DFT results

r2SCAN+U run on MnBiTeO6 (P21/c, monoclinic) finished: unit cell volume (Z = 4) = 470.9 Å³, volume per atom = 13.08 Å³